DFT results

rhombohedral Br₅Cl₃Rb₈ (space group R3̄m) by r²SCAN+rVV10 → distance between the nearest rubidium and chlorine atoms 3.31 Å, distance between the nearest rubidium and bromine atoms 3.37 Å
B2 ErMg(100)/tetragonal InGaAs₂(001) [zincblende (100)] by r²SCAN+rVV10 → minimum atom–atom distance between film and substrate 2.67 Å, interface dipole Δ -1.28 eV